First-principles data

| Compound | Symmetry | Theory | Result |
|---|---|---|---|
| SrZnFe(PO4)2 | #2 | r2SCAN+U | E_above_hull 9 meV atom⁻¹; crystal density 4.25 g/cm3 |
| Na3SbSe3 | P213 | r2SCAN+rVV10 | E_above_hull 0.0 meV atom⁻¹; E_coh 3.03 eV atom⁻¹; crystal density 4.00 g/cm3; SOC-corrected formation energy -0.985 eV atom⁻¹ |